compound; symmetry; system; functional; result
tetragonal potassium sodium nickel oxide (KNa2NiO2); I4/mmm, No. 139; -; r2SCAN meta-GGA; distance to the next valence band of its spin 0.49 eV
monoclinic CsErP4O12; P21/c, No. 14; -; r2SCAN meta-GGA; "electron mass (at 6° from c) 0.51 m_e; electron mass (along b) 0.52 m_e; electron mass (at 6° from the normal to the bc plane) 0.54 m_e"
monoclinic Cu2Zn(SO3)2·2H2O; P21/c, No. 14; -; r2SCAN + SOC; r2SCAN gap with the coupling 4.03 eV
tetragonal Ga2AlPAs2; I-4m2, No. 119; (001) plane strained biaxially by +1.6%; DFT (PBEsol); "lowest optical phonon at the zone centre (negative if imaginary) 79.92 cm⁻¹; mean lattice thermal conductivity at 300 K 34.53 W/(m K); lattice thermal conductivity across the c axis at 300 K 39.05 W/(m K); mean lattice thermal conductivity at 300 K with a single isotope of each element 35.30 W/(m K)"
orthorhombic TiCrMo intermetallic; Imma, No. 74; -; r2SCAN meta-GGA; volume 15.0 Å³ per atom
Y4As3; R-3m; -; r2SCAN+rVV10; "elastic constant (C11) 121 GPa; elastic constant (C12) 44.3 GPa; elastic constant (C13) 40.5 GPa; elastic constant (C33) 97.8 GPa; elastic constant (C44) 41.1 GPa; elastic constant (C14) -3.0 GPa"
rhombohedral NaZnHSe; R-3m, No. 166; T = 300 K; r2SCAN meta-GGA; "median speed (heat carriers along the best direction) 1.5 km/s; median lifetime (heat carriers along the best direction) 5.6 ps"
orthorhombic MgSiO3; Pbca, No. 61; -; r2SCAN meta-GGA; "rms displacement at 298 K (Mg, a) 0.069 Å; rms displacement at 298 K (Mg, b) 0.079 Å; rms displacement at 298 K (Mg, c) 0.075 Å; rms displacement at 298 K (Si, a) 0.058 Å; rms displacement at 298 K (Si, b) 0.058 Å; rms displacement at 298 K (Si, c) 0.062 Å"
L12 ThRh3; -; -; r2SCAN meta-GGA; "mean Bader basin volume (Th) 17.8 Å³; mean Bader basin volume (Rh) 17.1 Å³"
rhombohedral Ca2Mg3Al intermetallic; R-3m, No. 166; -; r2SCAN meta-GGA; states at the Fermi level 0.61 per eV per atom
Hf2ON2; P1; -; HSE06 hybrid DFT; "theoretical least direct gap 3.12 eV; theoretical band gap with spin-orbit coupling 3.00 eV; theoretical least direct gap with spin-orbit coupling 3.12 eV"
BiCuS2; Pnma; -; r2SCAN+rVV10; "elastic constant (C11) 103 GPa; elastic constant (C12) 32.3 GPa; elastic constant (C13) 41.0 GPa; elastic constant (C22) 106 GPa; elastic constant (C23) 51.9 GPa; elastic constant (C33) 89.4 GPa"
BiNbO4; Cmc21; -; r2SCAN meta-GGA; "electron density of states mass 2.6 m_e; effective density of conduction states at 300 K 1e+20 per cm³; distance to the next conduction band 0.21 eV; hole mass 2.2 m_e; hole density of states mass 4.4 m_e; effective density of valence states at 300 K 2.3e+20 per cm³"
tetragonal NbIr2Zn intermetallic; I4/mmm, No. 139; -; r2SCAN meta-GGA; "shear modulus 101 GPa; Young's modulus 270 GPa; Poisson ratio 0.33; density 15.2 g/cm³; hydrostatic bulk modulus 261 GPa; universal anisotropy index 0.95"
monoclinic MgLaAu2Zn2 intermetallic; C2/m, No. 12; -; DFT (PBEsol); bulk modulus 87 GPa
rhombohedral Mn2Pd4InSn intermetallic; R-3m, No. 166; -; r2SCAN meta-GGA; "sizes of spin moments (with spin-orbit coupling, Mn) 4.20 μB; net spin moment (with spin-orbit coupling) 8.80 μB per formula unit"
rhombohedral Y2Mg7 intermetallic; R-3m, No. 166; -; r2SCAN meta-GGA; bulk modulus 42 GPa
tetragonal La2ZnIn intermetallic; P4/mmm, No. 123; -; r2SCAN meta-GGA; "nearest neighbours (La–Zn) 3.25 Å; nearest neighbours (La–In) 3.44 Å"
LiBaInSb2; I-4m2; -; r2SCAN+rVV10; "energy above hull 0.0 meV/atom; cohesive energy 3.25 eV/atom; density 5.61 g/cm³; formation energy with spin-orbit coupling -0.831 eV/atom"
rhombohedral LuY(BO3)2; R-3, No. 148; -; r2SCAN0; theoretical band gap 8.20 eV
monoclinic ordered Bi2Se0.5Te2.5; C2/m, No. 12; -; r2SCAN meta-GGA; volume 36.2 Å³ per atom
monoclinic BiSbSe2Te; P21/m, No. 11; pressure: 1 GPa; r2SCAN+D3(BJ); "longest distance from Sb to its first shell of neighbours 2.759 Å; change in volume -2.999 %"
trigonal Ba2H3I; P-3m1, No. 164; (10-11)-oriented surface, outermost layer a half-occupied layer of H, subsurface H and Ba2I; r2SCAN meta-GGA; outer atoms move out from slab middle (H) -0.63 Å
tetragonal silver indium bromide (AgInBr4); P-42c, No. 112; -; r2SCAN+rVV10; "energy above hull 61 meV/atom; cohesive energy 2.71 eV/atom; density 4.55 g/cm³"